Simulation summary

crystal & symmetry & theory & daylight through a 10 nm film [%] & width of hyperbolic range [eV] & mean interband ε2 from 800 to 2500 nm \\
\hline
CuNiTe$_2$ & P-4m2 & r2SCAN+rVV10 & 57 & 0.00 & 23 \\
CuSeF & Pmn21 & r2SCAN meta-GGA & 38 & 0.65 & 25 \\
Ca$_2$Ag$_3$Al & Fmmm & r2SCAN meta-GGA & 37 & 0.00 & 32 \\
Sr$_2$Au & Pnma & r2SCAN meta-GGA & 44 & 0.00 & 28 \\
Zr$_5$NbN$_6$ & C2/m & r2SCAN meta-GGA & 51 & 0.00 & 64 \\
Sr3Au4Zn4 & Immm & r2SCAN meta-GGA & 36 & 0.00 & 36 \\